Calculated properties

PbIr₂S₄ in Fd3̄m, #227, spin polarisation off by r²SCAN → density 8.06 g/cm³, cohesive energy 4.55 eV/atom
CrAsO₃ in Pnma, #62 by GGA-PBE → density 5.43 g/cm³, energy above competing phases 161 meV/atom, cohesive energy 4.72 eV/atom
Ti₃Fe₄Co₈ in Pm3̄m, #221 by r²SCAN → density 7.37 g/cm³, energy above competing phases 185 meV/atom, cohesive energy 4.80 eV/atom, states at Fermi level 0.40 per eV per atom
VNiSn in P6₃/mmc, #194 by r²SCAN → density 8.27 g/cm³, cohesive energy 4.34 eV/atom, states at Fermi level 0.71 per eV per atom
SiH2Se in P21/c by r2SCAN+D4 → density 2.75 g/cm³, energy above competing phases 15 meV/atom
CuMn2O4 in P4122 by r²SCAN → density 5.41 g/cm³, energy above competing phases 75 meV/atom, cohesive energy 4.76 eV/atom; vs experimental value: CuMn2O4 (Fd-3m): density = 5270 kg/m³
Sm₂Be₂SiO₇ in P4̄2₁m, #113 by HSE → density 5.79 g/cm³, energy above competing phases -21 meV/atom
cubic RbPbI₃ by r2SCAN+rVV10 → density 4.56 g/cm³, energy above competing phases 99 meV/atom, cohesive energy 2.71 eV/atom
MnBe2B2 in I4/mmm by r²SCAN → density 4.00 g/cm³, cohesive energy 4.80 eV/atom, states at Fermi level 0.139 per eV per atom
CaLa₂Cu₃Si₃ in P6̄m2, #187 by r²SCAN → density 5.20 g/cm³, cohesive energy 4.55 eV/atom, states at Fermi level 0.422 per eV per atom
ordered Ga₁.₅Al₀.₅O₃ in R3, #146 by r²SCAN → density 5.90 g/cm³, energy above competing phases 18 meV/atom, cohesive energy 5.29 eV/atom
Zr₄MoC₅ in I4/m, #87 by r²SCAN → density 6.97 g/cm³, energy above competing phases 63 meV/atom, cohesive energy 7.42 eV/atom, states at Fermi level 0.34 per eV per atom
Cs₂TlSrBr₅ in Pmc2₁, #26 by r²SCAN → density 4.25 g/cm³, energy above competing phases 32 meV/atom, cohesive energy 3.23 eV/atom
CoTc₂O₈ in C2/c, #15 by r²SCAN → density 3.97 g/cm³, energy above competing phases 11 meV/atom, cohesive energy 5.08 eV/atom
CdSb₂S₃Br₂ in C2/m, #12 by r2SCAN+D4 → density 4.75 g/cm³, energy above competing phases 3 meV/atom
pilsenite (Bi4Te3) in R-3m by rev-vdW-DF2 → density 8.34 g/cm³, states at Fermi level 0.05 per eV per atom; vs experimental value: density = 8.45 g/cm³ (pilsenite)